Formula & Space group & Theory & Remark & Result \\
\hline
AsO$_{6}$SbSr & P312, no. 149 & r²SCAN & signs depend on the cell's orientation & optical-phonon contribution to the Pockels tensor element r$_{22}$ -0.24 pm/V; optical-phonon contribution to the Pockels tensor element r$_{41}$ 0.02 pm/V \\
elemental silicon (Si) & I$\bar{4}$3m, no. 217 & r²SCAN & signs depend on the cell's orientation & optical-phonon contribution to the Pockels tensor element r$_{41}$ 0.01 pm/V \\
AuInTi & F$\bar{4}$3m, no. 216 & r²SCAN & signs depend on the cell's orientation & optical-phonon contribution to the Pockels tensor element r$_{41}$ -0.61 pm/V \\
Ba$_{2}$InLaO$_{5}$ & Cmc2$_{1}$, no. 36 & r²SCAN & signs depend on the cell's orientation & optical-phonon contribution to the Pockels tensor element r$_{42}$ -0.85 pm/V; optical-phonon contribution to the Pockels tensor element r$_{13}$ 0.47 pm/V; optical-phonon contribution to the Pockels tensor element r$_{51}$ 0.35 pm/V; optical-phonon contribution to the Pockels tensor element r$_{23}$ -0.11 pm/V; optical-phonon contribution to the Pockels tensor element r$_{33}$ -0.16 pm/V \\
aluminium thiophosphate (AlPS$_{4}$) & P$\bar{4}$2c, no. 112 & r²SCAN and r²SCAN+rVV10 & signs depend on the cell's orientation & optical-phonon contribution to the Pockels tensor element r$_{41}$ -0.27 pm/V; optical-phonon contribution to the Pockels tensor element r$_{63}$ 0.16 pm/V \\
MoO3 & Pc & r²SCAN and r²SCAN+rVV10 & signs depend on the cell's orientation & optical-phonon contribution to the Pockels tensor element r$_{62}$ 8.84 pm/V; optical-phonon contribution to the Pockels tensor element r$_{53}$ 4.17 pm/V; optical-phonon contribution to the Pockels tensor element r$_{42}$ 5.14 pm/V; optical-phonon contribution to the Pockels tensor element r$_{11}$ 3.31 pm/V; optical-phonon contribution to the Pockels tensor element r$_{13}$ -2.36 pm/V; optical-phonon contribution to the Pockels tensor element r$_{33}$ 1.46 pm/V \\
AgAlSiTe4 & I-4 & r²SCAN and r²SCAN+rVV10 & signs depend on the cell's orientation & optical-phonon contribution to the Pockels tensor element r$_{41}$ -0.90 pm/V; optical-phonon contribution to the Pockels tensor element r$_{63}$ -0.32 pm/V; optical-phonon contribution to the Pockels tensor element r$_{51}$ 0.59 pm/V; optical-phonon contribution to the Pockels tensor element r$_{13}$ 0.17 pm/V \\
CdHgMg$_{2}$Se$_{4}$ & I$\bar{4}$2m, no. 121 & r²SCAN and r²SCAN+rVV10 & signs depend on the cell's orientation & optical-phonon contribution to the Pockels tensor element r$_{41}$ 2.85 pm/V; optical-phonon contribution to the Pockels tensor element r$_{63}$ 1.79 pm/V \\
HfOSe & P2$_{1}$3, no. 198 & r²SCAN & signs depend on the cell's orientation & optical-phonon contribution to the Pockels tensor element r$_{41}$ -0.88 pm/V \\
N-melilite (N$_{4}$O$_{3}$Si$_{3}$Y$_{2}$) & - & r²SCAN & signs depend on the cell's orientation & optical-phonon contribution to the Pockels tensor element r$_{41}$ 0.23 pm/V; optical-phonon contribution to the Pockels tensor element r$_{63}$ 0.19 pm/V \\
CaH$_{6}$IrNa & F$\bar{4}$3m, no. 216 & r²SCAN & signs depend on the cell's orientation & optical-phonon contribution to the Pockels tensor element r$_{41}$ 1.93 pm/V \\
Zn3Al2S6 & R3 & r²SCAN & signs depend on the cell's orientation & optical-phonon contribution to the Pockels tensor element r$_{33}$ -0.26 pm/V; optical-phonon contribution to the Pockels tensor element r$_{51}$ 0.29 pm/V; optical-phonon contribution to the Pockels tensor element r$_{13}$ 0.13 pm/V; optical-phonon contribution to the Pockels tensor element r$_{11}$ 0.34 pm/V; optical-phonon contribution to the Pockels tensor element r$_{41}$ 0.11 pm/V; optical-phonon contribution to the Pockels tensor element r$_{22}$ -0.05 pm/V \\
ordered In$_{0.5}$Al$_{0.5}$Sb & R3m, no. 160 & r²SCAN and r²SCAN+rVV10 & signs depend on the cell's orientation & optical-phonon contribution to the Pockels tensor element r$_{33}$ 0.82 pm/V; optical-phonon contribution to the Pockels tensor element r$_{22}$ -0.61 pm/V; optical-phonon contribution to the Pockels tensor element r$_{51}$ -0.31 pm/V; optical-phonon contribution to the Pockels tensor element r$_{13}$ -0.58 pm/V \\
divanadium pentoxide (V$_{2}$O$_{5}$) & Cc, no. 9 & r²SCAN & signs depend on the cell's orientation & optical-phonon contribution to the Pockels tensor element r$_{33}$ -13.2 pm/V; optical-phonon contribution to the Pockels tensor element r$_{11}$ -11.4 pm/V; optical-phonon contribution to the Pockels tensor element r$_{42}$ -6.26 pm/V; optical-phonon contribution to the Pockels tensor element r$_{62}$ -5.54 pm/V; optical-phonon contribution to the Pockels tensor element r$_{51}$ -4.65 pm/V; optical-phonon contribution to the Pockels tensor element r$_{31}$ 2.52 pm/V \\
MgZn2Se3 & Cc & r²SCAN & signs depend on the cell's orientation & optical-phonon contribution to the Pockels tensor element r$_{33}$ 0.07 pm/V; optical-phonon contribution to the Pockels tensor element r$_{62}$ 0.04 pm/V; optical-phonon contribution to the Pockels tensor element r$_{11}$ -0.02 pm/V; optical-phonon contribution to the Pockels tensor element r$_{21}$ -0.01 pm/V; optical-phonon contribution to the Pockels tensor element r$_{42}$ -0.05 pm/V; optical-phonon contribution to the Pockels tensor element r$_{23}$ -0.01 pm/V \\
Cu$_{2}$S$_{4}$TiZn & I$\bar{4}$2m, no. 121 & r²SCAN & signs depend on the cell's orientation & optical-phonon contribution to the Pockels tensor element r$_{41}$ 1.19 pm/V; optical-phonon contribution to the Pockels tensor element r$_{63}$ 0.44 pm/V \\
sodium zinc orthosilicate (Na$_{2}$ZnSiO$_{4}$) & Pc, no. 7 & r²SCAN & signs depend on the cell's orientation & optical-phonon contribution to the Pockels tensor element r$_{11}$ -0.62 pm/V; optical-phonon contribution to the Pockels tensor element r$_{31}$ 0.55 pm/V; optical-phonon contribution to the Pockels tensor element r$_{13}$ 0.40 pm/V; optical-phonon contribution to the Pockels tensor element r$_{42}$ -0.36 pm/V; optical-phonon contribution to the Pockels tensor element r$_{51}$ 0.35 pm/V; optical-phonon contribution to the Pockels tensor element r$_{23}$ -0.31 pm/V \\
germanium(IV) oxide (GeO$_{2}$) & Pna2$_{1}$, no. 33 & r²SCAN & signs depend on the cell's orientation & optical-phonon contribution to the Pockels tensor element r$_{33}$ -0.28 pm/V; optical-phonon contribution to the Pockels tensor element r$_{23}$ 0.58 pm/V; optical-phonon contribution to the Pockels tensor element r$_{13}$ 0.67 pm/V; optical-phonon contribution to the Pockels tensor element r$_{51}$ 0.30 pm/V; optical-phonon contribution to the Pockels tensor element r$_{42}$ -0.14 pm/V \\
LaO$_{6}$PdSb & P312, no. 149 & r²SCAN & signs depend on the cell's orientation & optical-phonon contribution to the Pockels tensor element r$_{22}$ -0.08 pm/V; optical-phonon contribution to the Pockels tensor element r$_{41}$ -0.63 pm/V \\
Sr2Ga2SiO7 & P21 & r²SCAN & signs depend on the cell's orientation & optical-phonon contribution to the Pockels tensor element r$_{63}$ 0.50 pm/V; optical-phonon contribution to the Pockels tensor element r$_{52}$ 0.47 pm/V; optical-phonon contribution to the Pockels tensor element r$_{32}$ -0.29 pm/V; optical-phonon contribution to the Pockels tensor element r$_{22}$ 0.07 pm/V; optical-phonon contribution to the Pockels tensor element r$_{41}$ -0.09 pm/V; optical-phonon contribution to the Pockels tensor element r$_{61}$ 0.00 pm/V \\
stannite-type CuGaS$_{4}$Zn$_{2}$ & - & r²SCAN & signs depend on the cell's orientation & optical-phonon contribution to the Pockels tensor element r$_{63}$ 0.75 pm/V; optical-phonon contribution to the Pockels tensor element r$_{41}$ 0.63 pm/V \\